Calculated properties

With PBEsol, we obtain for trigonal TaNbCN (P-3m1, No. 164) a bulk modulus of 316 GPa. Calculations on MgRuP (Pnma) with r2SCAN yield a bulk modulus of 158 GPa. Calculations on orthorhombic Ca2LaRh (Cmcm, No. 63) with r2SCAN yield a bulk modulus of 28 GPa. Calculations on orthorhombic perovskite TbRhO3 with r2SCAN yield a bulk modulus of 209 GPa. With r2SCAN+rVV10, we obtain for rhombohedral Ba3V2Se8 (R-3m, No. 166) a bulk modulus of 39 GPa. Calculations on monoclinic Al5Si18C20PN4 (Pm, No. 6) with r2SCAN yield a bulk modulus of 222 GPa. Calculations on LaFe3 (R-3m) with r2SCAN yield a bulk modulus of 82 GPa. Calculations on rhombohedral ScPdCu3Ni (R3m, No. 160) with PBEsol yield a bulk modulus of 162 GPa. Calculations on monoclinic Au7Sn (C2/m, No. 12) with r2SCAN yield a bulk modulus of 133 GPa. With r2SCAN+rVV10, we obtain for monoclinic Cs2ZrW3O12 (C2, No. 5) a bulk modulus of 98 GPa. With r2SCAN, we obtain for orthorhombic Ca2PdO3 (Immm, No. 71) a bulk modulus of 125 GPa. With r2SCAN, we obtain for tetragonal Ba3Fe4Zn2As4P2 (I4/mmm, No. 139) a bulk modulus of 61 GPa.